BaMgSn2Se6 in C2/c by PET-MAD, harmonic, at constant volume, on a structure that the potential relaxed and DFT didn't => constant-volume heat capacity CV at 298 K (MLIP, harmonic approximation) 239 J/(mol K)
Mn3CrO6 in R-3 by r2SCAN+U => molar heat capacity at constant volume at 50 K 16 J/(mol K), molar heat capacity at constant volume at 100 K 62 J/(mol K), molar heat capacity at constant volume at 200 K 144 J/(mol K), molar heat capacity at constant volume at 298 K 188 J/(mol K), molar heat capacity at constant volume at 600 K 231 J/(mol K), molar heat capacity at constant volume at 1000 K 242 J/(mol K)
sellaite (MgF2) by first-order quasi-harmonic phonons in HSE06 (with r2SCAN's k-mesh correction) => Reuss bound on the bulk modulus at room temperature calculated with the HSE06 hybrid functional 94.0 GPa, linear expansion coefficient α averaged over 300–1000 K with the HSE06 hybrid functional 13.3 ppm/K, coefficient of linear thermal expansion αL at room temperature, averaged over directions (HSE06 hybrid functional) 11.0 ppm/K, mode-averaged Gruneisen parameter ⟨γ⟩ from HSE06 at room temperature 1.04, constant-pressure heat capacity Cp at room temperature (HSE06) 61.8 J/(mol K), isochoric temperature derivative of pressure at room temperature from the HSE06 hybrid functional 3.17 MPa/K [experimental value: bulk modulus 101.32 GPa (tetragonal), linear thermal expansion coefficient 11.1 10⁻⁶/K (polycrystal, 293 K), Grüneisen parameter 1.22, heat capacity 61.89 J/(mol K) (rutile, 298 K)]
Pd2AgAs in Fm-3m, in the Pd2AgSb lattice by PBEsol+DMFT => linear specific heat coefficient γ 3.876 mJ/(mol K²)
CrB-type YGe in Cmcm by PET-OMAD-S (machine-learned potential) => minimum optical phonon frequency ω_min at the Γ point (imaginary modes negative) 99.90 cm⁻¹, mean linear expansion coefficient α at room temperature 11.05 ppm/K, macroscopic Grüneisen parameter at room temperature 1.484, constant-pressure heat capacity at room temperature 48.42 J/(mol K), entropy at 298.15 K 70.28 J/(mol K)
CaAu12In6 in R-3 by r²SCAN => convex hull distance ΔE_hull 58 meV/atom, cohesive energy 3.29 eV/atom, total DOS at the Fermi energy 0.31 per eV per atom, band-structure Sommerfeld coefficient γ_band 14.1 mJ/(mol K²), calculated density 13.22 g/cc, formation energy per atom including spin-orbit coupling -0.261 eV/atom
tetragonal CaFeAsF by r²SCAN => molar heat capacity at constant volume at 50 K 19.2 J/(mol K), molar heat capacity at constant volume at 100 K 52.8 J/(mol K), molar heat capacity at constant volume at 200 K 82.8 J/(mol K), molar heat capacity at constant volume at 298 K 91.2 J/(mol K), molar heat capacity at constant volume at 600 K 97.6 J/(mol K), molar heat capacity at constant volume at 1000 K 98.8 J/(mol K)
Y5Pd2Al in I4/mcm by r²SCAN => convex hull distance ΔE_hull 21 meV/atom, cohesive energy 4.63 eV/atom, total DOS at the Fermi energy 0.94 per eV per atom, band-structure Sommerfeld coefficient γ_band 17.76 mJ/(mol K²), calculated density 5.57 g/cc
MnSbSe3 in Pnma by r2SCAN+rVV10 => convex hull distance ΔE_hull 9 meV/atom, cohesive energy 3.40 eV/atom, total DOS at the Fermi energy 0.23 per eV per atom, band-structure Sommerfeld coefficient γ_band 2.70 mJ/(mol K²), calculated density 5.76 g/cc, formation energy per atom including spin-orbit coupling -0.523 eV/atom
Sr6PtAg5 in Cmmm by r²SCAN => convex hull distance ΔE_hull 66 meV/atom, cohesive energy 2.90 eV/atom, total DOS at the Fermi energy 0.70 per eV per atom, band-structure Sommerfeld coefficient γ_band 19.9 mJ/(mol K²), calculated density 6.11 g/cc, formation energy per atom including spin-orbit coupling -0.323 eV/atom
Au2SiTe4 in I-42m by r2SCAN+rVV10 => convex hull distance ΔE_hull 104 meV/atom, cohesive energy 3.19 eV/atom, total DOS at the Fermi energy 0.54 per eV per atom, band-structure Sommerfeld coefficient γ_band 8.89 mJ/(mol K²), calculated density 7.53 g/cc, formation energy per atom including spin-orbit coupling 0.022 eV/atom
Ti2V2O7 in P-1 by harmonic phonons (r2SCAN, with PBEsol+U's Born charges) => r2SCAN first phonon gap ω_top/ω_bottom (no gap = 1) 1, phonon zero-point energy computed with the r2SCAN functional 70.7 meV/atom, S_vib(298 K, r2SCAN) 177 J/(mol K), lattice specific heat at 298 K in the harmonic approximation (r2SCAN) 206 J/(mol K)
Be2SiO4 in Pc by r2SCAN, quasi-harmonic to first order, at constant pressure, with the electrons' part, if any => r2SCAN-calculated heat capacity Cp at room temperature 95.9 J/(mol K) [experimental value: Be2SiO4 (R-3): heat capacity 95.563 J/(mol K) (single crystal, 298.15 K, low-temperature calorimetry)]
Ba3Si5 in Cmcm by r²SCAN => convex hull distance ΔE_hull 2 meV/atom, cohesive energy 4.16 eV/atom, total DOS at the Fermi energy 0.44 per eV per atom, band-structure Sommerfeld coefficient γ_band 8.24 mJ/(mol K²), calculated density 4.09 g/cc
La2Al2Ge2C in C2/m by r²SCAN => convex hull distance ΔE_hull 50 meV/atom, cohesive energy 4.98 eV/atom, total DOS at the Fermi energy 0.10 per eV per atom, band-structure Sommerfeld coefficient γ_band 1.68 mJ/(mol K²), calculated density 5.57 g/cc
Mn2VSe4 in C2/m by r²SCAN => molar heat capacity at constant volume at 50 K 56.7 J/(mol K), molar heat capacity at constant volume at 100 K 120.4 J/(mol K), molar heat capacity at constant volume at 200 K 157.5 J/(mol K), molar heat capacity at constant volume at 298 K 166.6 J/(mol K), molar heat capacity at constant volume at 600 K 172.9 J/(mol K), molar heat capacity at constant volume at 1000 K 173.6 J/(mol K)
LaCo6Ga12 in R-3m by r²SCAN => convex hull distance ΔE_hull 100 meV/atom, cohesive energy 3.69 eV/atom, total DOS at the Fermi energy 0.39 per eV per atom, band-structure Sommerfeld coefficient γ_band 17.7 mJ/(mol K²), calculated density 7.72 g/cc
AgCuHgGeS4 in I-4 by r²SCAN => molar heat capacity at constant volume at 50 K 68.8 J/(mol K), molar heat capacity at constant volume at 100 K 118.4 J/(mol K), molar heat capacity at constant volume at 200 K 167.2 J/(mol K), molar heat capacity at constant volume at 298 K 183.2 J/(mol K), molar heat capacity at constant volume at 600 K 195.2 J/(mol K), molar heat capacity at constant volume at 1000 K 197.6 J/(mol K)
amorphous Co0.62Cr0.2Si0.18 alloy by r²SCAN (remark: a learned potential made the glass; some cells are partly ordered) => S_vib at room temperature 3.33 k_B per atom, vibrational zero-point energy 40.6 meV/atom
a-Ba0.5Hf0.27Ta0.23O1.62 by r2SCAN+rVV10 (remark: a learned potential made the glass) => S_vib at room temperature 3.12 k_B per atom, vibrational zero-point energy 57.4 meV/atom
Ag2MgGeO4 in I-4 by harmonic phonons in HSE06 (as a correction to r2SCAN's) => HSE06 vibrational entropy S_vib at 298 K 212.8 J/(mol K), harmonic vibrational specific heat Cv at T = 298 K calculated with HSE06 157.6 J/(mol K), ω_upper/ω_lower of the lowest phonon gap (HSE06, 1 if none) 1.02, ω_max(Γ) (HSE06, no LO-TO splitting) 780 cm⁻¹, HSE06 most negative phonon frequency (0 if no imaginary modes) 0 cm⁻¹, minimum Γ-point optical mode frequency with the HSE06 hybrid functional (imaginary modes negative) 51 cm⁻¹
ZrVNi in Imma by r²SCAN => convex hull distance ΔE_hull 99 meV/atom, cohesive energy 5.21 eV/atom, total DOS at the Fermi energy 1.21 per eV per atom, band-structure Sommerfeld coefficient γ_band 8.58 mJ/(mol K²), calculated density 7.28 g/cc
ErSF in P4/nmm by r²SCAN => phonon entropy Sph(50 K) 6.3 J/(mol K), phonon entropy Sph(100 K) 22.8 J/(mol K), phonon entropy Sph(200 K) 56.7 J/(mol K), phonon entropy Sph(298 K) 81.9 J/(mol K), phonon entropy Sph(600 K) 131.4 J/(mol K), phonon entropy Sph(1000 K) 168.9 J/(mol K)
La4InTe3 in I4/mmm by r2SCAN+rVV10 => convex hull distance ΔE_hull 0.0 meV/atom, cohesive energy 4.94 eV/atom, total DOS at the Fermi energy 0.37 per eV per atom, band-structure Sommerfeld coefficient γ_band 6.96 mJ/(mol K²), calculated density 6.40 g/cc, formation energy per atom including spin-orbit coupling -1.555 eV/atom
Ba2Ag3BiSb4 in P-4m2 by r2SCAN+rVV10 => convex hull distance ΔE_hull 94 meV/atom, cohesive energy 3.25 eV/atom, total DOS at the Fermi energy 0.19 per eV per atom, band-structure Sommerfeld coefficient γ_band 4.6 mJ/(mol K²), calculated density 7.32 g/cc, formation energy per atom including spin-orbit coupling -0.473 eV/atom
Sr2AuZn7 in P-4m2 by r²SCAN => convex hull distance ΔE_hull 55 meV/atom, cohesive energy 2.04 eV/atom, total DOS at the Fermi energy 0.51 per eV per atom, band-structure Sommerfeld coefficient γ_band 12.1 mJ/(mol K²), calculated density 6.78 g/cc, formation energy per atom including spin-orbit coupling -0.308 eV/atom
RhAs in Pnma by r²SCAN => molar heat capacity at constant volume at 50 K 13.8 J/(mol K), molar heat capacity at constant volume at 100 K 32.4 J/(mol K), molar heat capacity at constant volume at 200 K 44.2 J/(mol K), molar heat capacity at constant volume at 298 K 47.2 J/(mol K), molar heat capacity at constant volume at 600 K 49.2 J/(mol K), molar heat capacity at constant volume at 1000 K 49.6 J/(mol K)
FeAuSb4 in P21/c by r²SCAN => convex hull distance ΔE_hull 54 meV/atom, cohesive energy 3.02 eV/atom, total DOS at the Fermi energy 0.40 per eV per atom, band-structure Sommerfeld coefficient γ_band 5.70 mJ/(mol K²), calculated density 8.85 g/cc, formation energy per atom including spin-orbit coupling 0.017 eV/atom
Na2Ag2UTe4 in C2/m by r2SCAN+rVV10 => convex hull distance ΔE_hull 0.0 meV/atom, cohesive energy 3.52 eV/atom, total DOS at the Fermi energy 0.26 per eV per atom, band-structure Sommerfeld coefficient γ_band 5.49 mJ/(mol K²), calculated density 6.54 g/cc, formation energy per atom including spin-orbit coupling -0.775 eV/atom
Fe2Al(110) in I4/mmm, 10.1 Å thick film by PBEsol+DMFT => linear specific heat coefficient γ 78.09 mJ/(mol K²)
Sc3CoGa3Ge2 in P-62m by r²SCAN => convex hull distance ΔE_hull 0.0 meV/atom, cohesive energy 4.38 eV/atom, total DOS at the Fermi energy 0.26 per eV per atom, band-structure Sommerfeld coefficient γ_band 5.58 mJ/(mol K²), calculated density 6.08 g/cc
TlAg2GaSe4 in I-4 by r2SCAN+rVV10, harmonic, at constant volume => lattice specific heat at 298 K in the harmonic approximation (r2SCAN) 192.0 J/(mol K)